Computed values

## Cu₃Sn₄Sr₂Zn (space group P4̄m2)
DFT (r2SCAN) results
reflectance dip wavelength: 570 nm
R_min at the reflectivity dip: 39 %

## AuMg₂Pd (space group Fm3̄m)
DFT (r2SCAN) results
reflectance dip wavelength: 560 nm
R_min at the reflectivity dip: 61 %